With GGA-PBEsol, we obtain for tetragonal NOTa₄ in I4̄m2 a volume of the unit cell (Z = 2) of 155.8 Å³.
With r²SCAN, we obtain for tetragonal Ba₂Ca₂FGeSb in I4mm a unit-cell volume (Z = 2) of 419.4 Å³.
Calculations on cubic Ba₂O₆TiZr in Fm3̄m with PET-OMAD-S (machine-learned potential) yield a volume of the conventional unit cell (40 atoms) of 541.2 Å³.
Calculations on rhombohedral Al4C3 in R-3m with GGA-PBE yield a unit cell volume (hexagonal axes, Z = 3) of 244.7 Å³ and a volume per atom of 11.65 Å³.
With r²SCAN, we obtain for Mg3NiIn in Pmma a unit-cell volume of 192.0 Å³ and a number of formula units Z of 2.
With r²SCAN, we obtain for PtIn2 in Fm-3m a unit-cell volume (12 atoms) of 262.9 Å³.
With PET-OMat-S (machine-learned potential), we obtain for tetragonal AgCu₂I₄ in I4̄ a unit cell volume (14 atoms) of 464.5 Å³.
Calculations on hexagonal S₂W in P6₃/mmc with PET-MAD-S 1.6+D3(BJ) (machine-learned potential) yield a unit cell volume (6 atoms) of 107.8 Å³ and a volume per atom of 17.96 Å³.